| Crystal | Space group | Case | Method | Remark | Result |
|---|---|---|---|---|---|
| sphalerite-type cadmium(II) telluride | - | Hᵢ-V_Te complex | HSE06 hybrid DFT | - | binding energy (positive if they attract) (v_Te(+2) + H_i(+1) → v_Te–H_i(+3)) -0.55 eV; binding energy (positive if they attract) (v_Te(0) + H_i(+1) → v_Te–H_i(+1)) 1.57 eV; binding energy (positive if they attract) (v_Te(0) + H_i(-1) → v_Te–H_i(-1)) 1.30 eV |
| β-gallium sesquioxide | - | S_O-N_O complex | PBE0 | - | binding energy (positive if they attract) (N_O(+1) + S_O(+2) → N_O–S_O(+3)) 1.28 eV; binding energy (positive if they attract) (N_O(+1) + S_O(0) → N_O–S_O(+1)) 1.83 eV; binding energy (positive if they attract) (N_O(-1) + S_O(0) → N_O–S_O(-1)) 0.04 eV |
| alpha-Al2O3 | R-3c | Si on Al's site next to interstitial O | HSE06 hybrid DFT | - | binding energy (positive if they attract) (Si_Al(+1) + O_i(+1) → Si_Al–O_i(+2)) -0.18 eV; binding energy (positive if they attract) (Si_Al(+1) + O_i(0) → Si_Al–O_i(+1)) 0.30 eV; binding energy (positive if they attract) (Si_Al(+1) + O_i(-2) → Si_Al–O_i(-1)) 0.97 eV; binding energy (positive if they attract) (Si_Al(-1) + O_i(-2) → Si_Al–O_i(-3)) 0.37 eV |
| hexagonal gallium mononitride | - | V_Ga-Ca_Ga complex | HSE06 hybrid DFT | Ca_Ga–v_Ga can rearrange into a lower defect | binding energy (positive if they attract) (Ca_Ga(-1) + v_Ga(-2) → Ca_Ga–v_Ga(-3)) -0.38 eV |
| 2H-tungsten(IV) selenide | - | V_Se-O_Se complex | HSE06 hybrid DFT | - | binding energy (positive if they attract) (O_Se(0) + v_Se(0) → O_Se–v_Se(0)) 0.24 eV; binding energy (positive if they attract) (O_Se(0) + v_Se(-1) → O_Se–v_Se(-1)) 0.25 eV |
| zinc-blende InP | F-43m | Be on In's site next to a vacancy of P | HSE06 hybrid DFT | - | binding energy (positive if they attract) (Be_In(-1) + v_P(+3) → Be_In–v_P(+2)) 1.25 eV; binding energy (positive if they attract) (Be_In(-1) + v_P(+1) → Be_In–v_P(0)) 0.72 eV |
| 4H-carborundum | P6₃mc | V_Si-V_Si complex | HSE06 hybrid DFT | v_Si–v_Si(-1) can rearrange into a lower defect; the host may rearrange around v_Si–v_Si(-1); v_Si can rearrange into a lower defect | binding energy (positive if they attract) (v_Si(-1) + v_Si(0) → v_Si–v_Si(-1)) 0.14 eV |
| monoclinic hafnium(IV) oxide | - | Hᵢ-Ti_Hf complex | PBE0 | - | binding energy (positive if they attract) (Ti_Hf(0) + H_i(+1) → Ti_Hf–H_i(+1)) 0.19 eV; binding energy (positive if they attract) (Ti_Hf(-1) + H_i(+1) → Ti_Hf–H_i(0)) 0.60 eV; binding energy (positive if they attract) (Ti_Hf(-1) + H_i(-1) → Ti_Hf–H_i(-2)) -0.08 eV; binding energy (positive if they attract) (Ti_Hf(-2) + H_i(-1) → Ti_Hf–H_i(-3)) -0.25 eV |
| hexagonal La2O3 | P-3m1 | Ge on La's site next to Si on La's site | HSE06 hybrid DFT | some electrons of Ge_La–Si_La(-4) may be the host's own; Ge_La–Si_La(-4) may not be converged; the host may rearrange around Ge_La–Si_La(-4) | binding energy (positive if they attract) (Ge_La(-3) + Si_La(-1) → Ge_La–Si_La(-4)) -0.50 eV |
| CuAu-I ordered InGaAs2 | P-4m2 | Be on Ga's site next to a vacancy of Ga, an ordered alloy | HSE06 hybrid DFT | Be_Ga–v_Ga(-1) can rearrange into a lower defect; Be_Ga–v_Ga can rearrange into a lower defect; v_Ga can rearrange into a lower defect | binding energy (positive if they attract) (Be_Ga(-1) + v_Ga(-1) + h⁺ → Be_Ga–v_Ga(-1)) 0.09 eV |
| zinc-blende GaAs | F-43m | B on Ga's site next to N on As's site | r2SCAN meta-GGA | - | binding energy (positive if they attract) (B_Ga(0) + N_As(0) → B_Ga–N_As(0)) -0.59 eV |
| m-zirconium(IV) oxide | - | Hᵢ-N_O complex | r2SCAN meta-GGA | - | binding energy (positive if they attract) (N_O(+1) + H_i(+1) → N_O–H_i(+2)) 0.75 eV; binding energy (positive if they attract) (N_O(-1) + H_i(+1) → N_O–H_i(0)) 0.81 eV; binding energy (positive if they attract) (N_O(-1) + H_i(-1) → N_O–H_i(-2)) -0.16 eV |
| 2H-moly disulfide | P6₃/mmc | N_S-F_S complex | r2SCAN meta-GGA | - | binding energy (positive if they attract) (F_S(+1) + N_S(-1) → F_S–N_S(0)) 0.97 eV; binding energy (positive if they attract) (F_S(0) + N_S(-1) → F_S–N_S(-1)) 0.45 eV |
| low quartz (silicon(IV) oxide) | - | F_O-As_Si complex | HSE06 hybrid DFT | - | binding energy (positive if they attract) (Fermi level at the valence band's top) -1.06 eV; binding energy (positive if they attract) (Fermi level at mid-gap) 3.16 eV; binding energy (positive if they attract) (Fermi level at the conduction band's bottom) 0.58 eV |
| ordered Hf₀.₅Zr₀.₅O₂ | Pc | Hᵢ-Mg_Hf complex, an ordered alloy | r2SCAN meta-GGA | - | binding energy (positive if they attract) (Mg_Hf(-2) + H_i(+1) → Mg_Hf–H_i(-1)) 0.79 eV; binding energy (positive if they attract) (Mg_Hf(-2) + H_i(-1) → Mg_Hf–H_i(-3)) -0.05 eV |
| hafnium(IV) silicate (HfSiO₄) | I4₁/amd | V_Hf-F_O complex | HSE06 hybrid DFT | the host may rearrange around F_O–v_Hf(+1) | binding energy (positive if they attract) (F_O(+1) + v_Hf(0) → F_O–v_Hf(+1)) 1.36 eV |
| cubic yttrium sesquioxide | - | Si_Y-Ca_Y complex | HSE06 hybrid DFT | - | binding energy (positive if they attract) (Ca_Y(-1) + Si_Y(+2) → Ca_Y–Si_Y(+1)) 0.83 eV; binding energy (positive if they attract) (Ca_Y(-1) + Si_Y(+1) → Ca_Y–Si_Y(0)) 0.46 eV; binding energy (positive if they attract) (Ca_Y(-1) + Si_Y(-1) → Ca_Y–Si_Y(-2)) -0.18 eV |
| alpha-quartz GeO2 | P3121 | Al on Ge's site next to N on O's site | r2SCAN meta-GGA | Al_Ge–N_O(+2) has rearranged away from the named sites; the host may rearrange around Al_Ge–N_O(+2); the host may rearrange around N_O(+2) | binding energy (positive if they attract) (Al_Ge(0) + N_O(+2) → Al_Ge–N_O(+2)) 1.79 eV |
| rutile titanium(IV) oxide | P4₂/mnm | V_O-F_O complex | HSE06 hybrid DFT | sensitive to the host's soft mode; F_O–v_O(+3) may not be converged | binding energy (positive if they attract) (F_O(+1) + v_O(+2) → F_O–v_O(+3)) 0.04 eV |
| bixbyite In2O3 | Ia-3 | Al on In's site next to C on O's site | HSE06 hybrid DFT | Al_In–C_O(+6) may not be converged; C_O(+6) may not be converged | binding energy (positive if they attract) (Al_In(0) + C_O(+6) → Al_In–C_O(+6)) 1.26 eV |
| rutile SnO2 | P42/mnm | Al on Sn's site next to Ta on Sn's site | r2SCAN meta-GGA | - | binding energy (positive if they attract) (Al_Sn(-1) + Ta_Sn(+1) → Al_Sn–Ta_Sn(0)) 0.49 eV |
| InGaZnO4 | P2/m | Sn on Ga's site next to a vacancy of Zn, an ordered alloy | HSE06 hybrid DFT | the host may rearrange around Sn_Ga–v_Zn(+2); a lower state of Sn_Ga–v_Zn(+2) may be missing; the host may rearrange around v_Zn(+1); a lower state of v_Zn(+1) may be missing | binding energy (positive if they attract) (Sn_Ga(+1) + v_Zn(+1) → Sn_Ga–v_Zn(+2)) 0.27 eV |
| diamond cubic elemental silicon | Fd3̄m | Clᵢ-Bi_Si complex | HSE06 hybrid DFT | Bi_Si–Cl_i(+2) is lower with its parts further apart | binding energy (positive if they attract) (Bi_Si(+1) + Cl_i(+1) → Bi_Si–Cl_i(+2)) -0.46 eV |
| cubic calcium difluoride | - | Fᵢ-La_Ca complex | HSE06 hybrid DFT | the host may rearrange around La_Ca–F_i(-2); the host may rearrange around La_Ca(-1) | binding energy (positive if they attract) (La_Ca(-1) + F_i(-1) → La_Ca–F_i(-2)) -0.15 eV |